We ran r2SCAN on Rh2NiGa in No. 123 and found that its V/N is 13.0 Å3/atom.